Crystal, Space group, Theory, Result
In2GaAlAs4, Cm, vdW-DF-C09, unit cell volume (16 atoms) 417.0 Å³
NbVO5, Pmn2_1, PBE, unit cell volume 189.0 Å³; number of atoms in the cell 14
CsCuS, Cmcm, HSE06, unit cell volume (Z = 4) 468.8 Å³
LuHO, F-43m, r2SCAN, unit cell volume 136.0 Å³; number of atoms in the cell 12; volume per atom 11.33 Å³
Ga3Al3P4As2, P3m1, WC, unit cell volume (12 atoms) 253.2 Å³
KB2O3F, P6_3, PBE, unit cell volume 171.9 Å³; number of formula units Z 2
Ba3MgGe2O8, P-3m1, r2SCAN, unit cell volume 209.9 Å³; number of formula units Z 1
InSb2, P-3m1, PET-MAD-S 1.6 (machine-learned potential), unit cell volume 86.27 Å³; number of formula units Z 1; volume per atom 28.76 Å³
GeSnSSe, P4/mmm, LAK, unit cell volume (4 atoms) 102.1 Å³; volume per atom 25.52 Å³
Ca6PtI10, P-1, r2SCAN+rVV10, unit cell volume (Z = 1) 650.2 Å³
YNb2Al4, I4/mmm, MACE-MPA-0 (machine-learned potential), unit cell volume 260.6 Å³; number of atoms in the cell 14; volume per atom 18.61 Å³
MgAu2SiS2Se2, C2, PET-MAD-S 1.6 (machine-learned potential), unit cell volume (Z = 2) 378.4 Å³